First-principles data

r2SCAN+U+rVV10 predicts that Mn3VCl8 (space group R-3m) has a maximum integrated spin magnetization within an atomic sphere of 4.49 μB. r²SCAN predicts that MgMn₂Pd₅ (space group I4/mmm) has a maximum integrated spin magnetization within an atomic sphere of 4.09 μB. r²SCAN gives SrCrTeO₆ (space group P312) a maximum integrated spin magnetization within an atomic sphere of 1.63 μB. r²SCAN gives Rb₂KAgF₆ (space group I4/m) a maximum integrated spin magnetization within an atomic sphere of 0.97 μB. r²SCAN gives AgMnS₂ (space group Cm) a maximum integrated spin magnetization within an atomic sphere of 3.66 μB. r2SCAN+U+rVV10 predicts that Cs₂CaMnBr₆ (space group P-3m1) has a maximum integrated spin magnetization within an atomic sphere of 4.56 μB. r2SCAN+rVV10 predicts that Mn₂NbTe₃ (space group P2₁/m) has a maximum integrated spin magnetization within an atomic sphere of 4.11 μB. r2SCAN+rVV10 gives NiFe₂Te₂ (space group Ibam) a maximum integrated spin magnetization within an atomic sphere of 3.00 μB and an energy difference E_non-AM − EAM between the most stable non-altermagnetic and altermagnetic orders of -99 meV per magnetic atom.